rhombohedral UCaO₄ by DFT (r2SCAN) → conventional cell volume (hexagonal axes) 229.0 Å³, number of atoms in the cell 18
LaAl₂LuO₆ [P3m1] by DFT (r2SCAN) → conventional cell volume (10 atoms) 127.0 Å³
Bi2GeN2O2 [P-3m1] by MACE-MPA-0 (machine-learned potential) → conventional cell volume 122.6 Å³, number of formula units Z 1
CdZn₄Se₂Te₃ [R3m] by r2SCAN+D3(BJ) → conventional cell volume (hexagonal axes) 808.5 Å³, number of formula units Z 3
W6NiGa [Pm-3] by SevenNet-0 (machine-learned potential) → conventional cell volume (Z = 1) 122.7 Å³, volume per atom 15.33 Å³
C₈H₁₂N₂O₂ [P2₁/c] by r2SCAN+rVV10 → conventional cell volume (48 atoms) 386.4 Å³
Cu₂Mg(PO₄)₂ [P1̄] by r2SCAN+U → conventional cell volume (26 atoms) 279.8 Å³
Rb₃B₂C₆ [R3̄m] by r2SCAN+rVV10 → conventional cell volume (hexagonal axes) 984.7 Å³, number of formula units Z 3, volume per atom 29.84 Å³
Mg₄Mn₄SiGe₃ [I4mm] by DFT (r2SCAN) → conventional cell volume 415.8 Å³, number of formula units Z 2
Ni₃Fe [I4/mmm] by OFR2 → conventional cell volume (Z = 2) 85.00 Å³
α-GaN by r2SCAN+D3(BJ) → conventional cell volume 45.36 Å³, number of formula units Z 2, volume per atom 11.34 Å³
alpha-RbN₃ by DFT (r2SCAN) → conventional cell volume (16 atoms) 298.1 Å³, volume per atom 18.63 Å³
Cu₇NiAl₈S₁₆ [P4̄m2] by DFT-PBEsol → conventional cell volume (Z = 1) 573.8 Å³, volume per atom 17.93 Å³
Sc₅RhAu₄ [P4/mmm] by DFT (r2SCAN) → conventional cell volume 188.2 Å³, number of atoms in the cell 10
Tl₂Sc₄O₇ [C2/m] by r2SCAN+rVV10 → conventional cell volume (26 atoms) 363.0 Å³, volume per atom 13.96 Å³
(SBr₃)(AsF₆) [P2₁/c] by r2SCAN+rVV10 → conventional cell volume (44 atoms) 838.6 Å³
Ir3Ni2 [C2/m] by SevenNet-l3i5 (machine-learned potential) → conventional cell volume (10 atoms) 131.4 Å³
Ba₂SrGa₂ [P3̄m1] by r2SCAN+D4 → conventional cell volume (Z = 1) 189.1 Å³
CsCl-type LaAg [Pm-3m] by DFT (r2SCAN) → conventional cell volume (Z = 1) 55.51 Å³, volume per atom 27.76 Å³
ZnHfN₂ [R3̄m] by DFT-PBEsol → conventional cell volume (hexagonal axes) 163.8 Å³, number of atoms in the cell 12, volume per atom 13.65 Å³
AlHfBO₅ [P2₁/c] by DFT (r2SCAN) → conventional cell volume 309.4 Å³, number of formula units Z 4
HgSiTe [P3m1] by rVV10 → conventional cell volume 84.21 Å³, number of formula units Z 1, volume per atom 28.07 Å³
GeSb [P63/mmc] by MACE-MPA-0 (machine-learned potential) → conventional cell volume (4 atoms) 100.9 Å³, volume per atom 25.23 Å³
Dy₃CuSiSe₇ [P6₃] by DFT (r2SCAN) → conventional cell volume 550.8 Å³, number of atoms in the cell 24
ordered LiBr₀.₅I₀.₅ [Cm] by DFT (r2SCAN) → conventional cell volume (16 atoms) 460.4 Å³, volume per atom 28.78 Å³
NiMnF₄ [C2/m] by r2SCAN+U → conventional cell volume 134.4 Å³, number of formula units Z 2
Ti₃AlC₂ [P6₃/mmc] by revPBE → conventional cell volume 155.4 Å³, number of formula units Z 2
AlInO3 [P63/mmc] by DFT (r2SCAN) → conventional cell volume (10 atoms) 118.5 Å³
K₂Ag₂NpTe₄ [C2/m] by r2SCAN+rVV10 → conventional cell volume (Z = 2) 565.7 Å³
CaAl₂Si₂O₇(OH)₂·H₂O [Cmcm] by DFT (r2SCAN) → conventional cell volume (Z = 4) 673.4 Å³
TiAu₄ [I4/m] by PET-OMat-S (machine-learned potential) → conventional cell volume (Z = 2) 172.8 Å³
Ga₃B₃As₄Sb₂ [P3m1] by DFT (r2SCAN) → conventional cell volume (12 atoms) 238.3 Å³, volume per atom 19.85 Å³